Calculated properties

r²SCAN+U+rVV10 run on NiRe2O8 (C2/m) finished: hole mass within layers = 3.0 m_e, hole density of states mass = 1.8 m_e, effective density of valence states at 300 K = 6.1e+19 per cm³, distance to the next valence band of its spin = 0.29 eV, distance to the valence top of the other spin = 0.17 eV